{"compound": "Ba2Sr2BiSbO", "space_group": "I4mm", "method": "r²SCAN", "remark": "signs depend on the cell's orientation", "SHG coefficient d33 [pm/V]": 10.0, "SHG coefficient d31 [pm/V]": 0.46}